Computed values

1. La6TcO12 (R-3, No. 148): r2SCAN total magnetic moment per formula unit 1.00 μB
2. MgTaN2 (I41/amd, No. 141): r²SCAN+rVV10 total magnetic moment per formula unit 0.00 μB
3. La2Y3Ru2 (C2/m): r2SCAN total magnetic moment per formula unit 0.00 μB
4. Pu2Sn (P63/mmc): r2SCAN total magnetic moment per formula unit 12.01 μB
5. Sn2Nb2O7 (P21, No. 4): r²SCAN+rVV10 total magnetic moment per formula unit 0.00 μB
6. Cu2NiPd4 (C2/m, No. 12): LDA (remark: another spin order may be lower) total magnetic moment per formula unit 0.95 μB
7. Pb2ScRuO6 (C2/m): r2SCAN total magnetic moment per formula unit 0.00 μB
8. Ba6Sb2Te3 (R-3c): r²SCAN+rVV10 total magnetic moment per formula unit 0.00 μB